Q: What does HSE give for WRh2Cu (Fmmm)?
A: The volume of the unit cell is 216.4 Å³, the number of atoms in the cell is 16 and the volume per atom is 13.53 Å³.

Task: estimate the rVV10 result for TiCrS4 (P-6m2) (remark: doubtful).
Answer: unit cell volume 109.0 Å³, number of formula units Z 1 and volume per atom 18.17 Å³

Q: What does r2SCAN+rVV10 give for Li2CaHg (Fm-3m)?
A: The volume of the unit cell is 334.2 Å³, the number of formula units Z is 4 and the volume per atom is 20.89 Å³.

Task: estimate the GGA-PBEsol result for Hf3Zr3CN5 (P2/m).
Answer: unit cell volume 140.9 Å³, number of atoms in the cell 12 and volume per atom 11.74 Å³